Simulation summary

AlSr2SbTe5 (No. 36) by r2SCAN+rVV10 → elastic stiffness C44 14.9 GPa, elastic stiffness C55 31.7 GPa, elastic stiffness C66 19.2 GPa
Rb2RuCl2F4 (C2/m) by r2SCAN+rVV10 → principal component of the electric field gradient at the rubidium site 2.05 ×10²¹ V/m², EFG asymmetry parameter η at the Rb site 0.57, Rb quadrupolar coupling magnitude 6.62 MHz, highest ν_NQR(Rb) 3.49 MHz, principal component of the electric field gradient at the ruthenium site 19.7 ×10²¹ V/m², EFG asymmetry parameter η at the Ru site 0.10
TlCuO (I4/m) by AMSET without the carriers' screening of phonons (r2SCAN's bands fitted to HSE06's, with spin-orbit coupling) → relative contribution of polar optical phonons to electron scattering in the pure crystal at 900 K 98 %, ratio of the maximum n-type power factor along the best axis to the worst-axis power factor at the same carrier concentration (AMSET, 900 K) 2.6, maximum n-type power factor along the best axis at 900 K (AMSET) 7.4 μW/(cm K²), electrical conductivity σ calculated with AMSET for 10¹⁹ cm⁻³ electron doping at 900 K 30 S/cm, μ_n from AMSET at 900 K and 10¹⁹ electrons/cm³ 19 cm²/Vs
Zn22.4Sn18.4O59.2 glass by r2SCAN+rVV10 (remark: a learned potential made the glass) → mean Born effective charge (BEC) on oxygen atoms -2.07 e, mean Born effective charge (BEC) on tin atoms 3.99 e, mean Born effective charge (BEC) on zinc atoms 2.20 e
ZrNpSr2S6 (No. 14) by r2SCAN+rVV10 shifted to the HSE06 gap → long-wavelength limit of the optical refractive index n_∞ 2.50, optical permittivity ε_opt 6.27, refractive index n (λ = 589 nm) 2.71, long-wavelength Δn 0.043, 589 nm birefringence 0.067, absorption threshold for vertical transitions at α = 1 μm⁻¹ 2.63 eV
Ti4Ni2O (Fd-3m) by DFT-PBEsol → spin magnetic moment μ_S on the nickel atom 0.05 Bohr magnetons
Pd4Zr2HfSb4 (No. 121) by DFT-r2SCAN → dE_g/dP 16.6 meV/GPa, calculated change in band gap per unit volumetric strain -1.86 eV, calculated rate of change of the minimum vertical gap with the natural logarithm of volume -0.84 eV, inverse volume compressibility 112 GPa
cesium azide (CsN3) (No. 166) by PET-MAD-S 1.6 (machine-learned potential) → formation energy from the elements -0.2 eV atom⁻¹ [expt.: CsN3 (I4/mcm): formation enthalpy -4.7 kcal/mol (298 K)]